Computed values

When Pt₂ZnCu₅O₈ [Immm] (temperature: 300) is calculated with Boltzmann equation in the hybrid HSE06, the average fractional linewidth Γ/ω at T = 300 K from the HSE06 phonon BTE is 1.11 % and the ratio of coherences' conductivity κ_C to total lattice thermal conductivity at 300 K (Boltzmann equation, HSE06) is 1.43 %.
We ran Boltzmann equation in the hybrid HSE06 on potassium dithioferrate [P2₁/c] (temperature: 300) and found that its average fractional linewidth Γ/ω at T = 300 K from the HSE06 phonon BTE is 7.60 % and its ratio of coherences' conductivity κ_C to total lattice thermal conductivity at 300 K (Boltzmann equation, HSE06) is 37.00 %.